Computed values

DFT (LDA) run on VFePtPd (#119) (remark: doubtful) finished: unit cell volume (8 atoms) = 104.1 Å³
r2SCAN+rVV10 run on BaFeSeO6 (#149) finished: unit cell volume (Z = 1) = 119.8 Å³